DFT results

With r2SCAN, we obtain for a Mo₃Hf electrode on a-SiO₂ (remark: a learned potential made the glass) an effective work function of 3.93 eV, a metal work function after separation from the dielectric of 3.70 eV and an unrelaxed work of adhesion of 2.31 J m-2.

Calculations on AlW on amorphous ZrO2 with r2SCAN (remark: a learned potential made the glass; this method failed a lab check: effective work function on HfO₂) yield an effective work function of 3.631 eV.

With r2SCAN, we obtain for a crystalline Mo₃WN₄ electrode on a-ZrO₂, with 4.5 interfacial O atoms per nm² (remark: a learned potential made the glass; this method failed its lab check) an effective work function of 4.870 eV.

Calculations on an IrRh electrode on a-Al₂O₃ with r2SCAN (remark: a learned potential made the glass; this method failed a lab check: effective work function on HfO₂) yield an effective work function of 4.899 eV.

Calculations on a crystalline Hf₃TaC₄ electrode on a-Al₂O₃, with 2 interfacial O atoms per nm² with r2SCAN (remark: a learned potential made the glass; this method failed its lab check) yield an effective work function of 5.325 eV.

With r2SCAN, we obtain for a crystalline HfScN₂ electrode on a-Al₂O₃, with 4.5 interfacial O atoms per nm² (remark: a learned potential made the glass; this method failed its lab check) an effective work function of 4.637 eV.

Calculations on a Ru₃Bi electrode on a-HfO₂ with r2SCAN (remark: a learned potential made the glass; this method failed a lab check: effective work function on HfO₂) yield an effective work function of 4.293 eV.

With r2SCAN, we obtain for a largely disordered HfPt electrode on a-ZrO₂, with 7 interfacial O atoms per nm² (remark: a learned potential made the glass; this method failed its lab check) an effective work function of 3.772 eV.

With r2SCAN, we obtain for a Ta₃V electrode on a-ZrO₂ (remark: a learned potential made the glass; this method failed a lab check: effective work function on HfO₂) an effective work function of 4.048 eV.

Calculations on a Ru₃Au electrode on a-SiO₂ with r2SCAN (remark: a learned potential made the glass) yield an effective work function of 4.54 eV, a metal work function after separation from the dielectric of 4.76 eV and an unrelaxed work of adhesion of 0.377 J m-2.

With r2SCAN, we obtain for a RuW electrode on a-HfO₂ (remark: a learned potential made the glass; this method failed a lab check: effective work function on HfO₂) an effective work function of 4.092 eV.

Calculations on a Mn₃Zr electrode on a-ZrO₂ with r2SCAN (remark: a learned potential made the glass; this method failed a lab check: effective work function on HfO₂) yield an effective work function of 3.813 eV.